Simulation summary

| crystal | space group | method | result |
|---|---|---|---|
| Sr2MnSbO6 | I4/m | DFT (r2SCAN) | unit cell volume 249.0 Å³; number of formula units Z 2; volume per atom 12.45 Å³ |
| tetragonal PdCsC$_2$N$_2$Br | No. 139 | DFT (r2SCAN) | unit cell volume (Z = 4) 699.5 Å³ |
| Sc4SbS3 | P63/mmc | DFT (r2SCAN) | unit cell volume (16 atoms) 309.8 Å³ |
| hexagonal CaCO$_3$ | No. 182 | DFT (r2SCAN) | unit cell volume 124.2 Å³; number of formula units Z 2 |
| PdCuSn2 | P-3m1 | DFT (PBEsol) | unit cell volume 75.94 Å³; number of atoms in the cell 4 |
| monoclinic Co$_{19}$Si$_8$B$_4$ | No. 5 | DFT (r2SCAN) | unit cell volume (62 atoms) 613.2 Å³; volume per atom 9.890 Å³ |
| orthorhombic Sc$_2$CaSe$_4$ | No. 63 | DFT (r2SCAN) | unit cell volume 666.7 Å³; number of formula units Z 4; volume per atom 23.81 Å³ |
| low-temperature V$_3$O$_5$ | - | r2SCAN+U | unit cell volume (Z = 4) 329.6 Å³ |
| Ti7Nb2 | P-6m2 | DFT (PBE) | unit cell volume 156.6 Å³; number of formula units Z 1; volume per atom 17.40 Å³ |
| Cu2ZnSiSe2S2 | Pc | DFT (r2SCAN) | unit cell volume (Z = 2) 311.4 Å³ |
| cubic AlV$_3$C | No. 221 | DFT (r2SCAN) | unit cell volume 63.30 Å³; number of atoms in the cell 5 |
| cubic IrW$_3$ | No. 223 | DFT (r2SCAN) | unit cell volume 124.8 Å³; number of atoms in the cell 8 |
| HfWNi2Ir4 | Amm2 | DFT (r2SCAN) | unit cell volume (16 atoms) 225.3 Å³ |
| trigonal GaCuO$_2$ | No. 156 | MACE-MPA-0 (machine-learned potential) | unit cell volume 50.66 Å³; number of atoms in the cell 4 |
| triclinic Al$_2$Sr$_2$Si$_2$P$_3$N$_3$ | No. 1 | vdW-DF2 | unit cell volume (Z = 1) 219.4 Å³ |
| orthorhombic W$_9$V$_2$Nb | No. 71 | r2SCAN+SOC | unit cell volume 374.5 Å³; number of atoms in the cell 24; volume per atom 15.60 Å³ |